Calculations on a sheet of α-GeSe [Pnma] (1 layer) with LDA (remark: doubtful) yield a cleavage energy E_cl of 0.4 J m-2.
With r2SCAN+rVV10, we obtain for rutile-type palladium(II) fluoride a max. atomic moment of 1.33 Bohr magnetons, a saturation magnetization of 0.00 T and a FM stabilisation energy against the most favourable competing order of -123.9 meV per magnetic atom.
With PBEsol, we obtain for CdHgTe2 [P3m1] an atomic volume of 34 Å³ per atom.
With r2SCAN+rVV10, we obtain for hexagonal CsZnP [#194] a formation energy per atom of -0.5 eV per atom.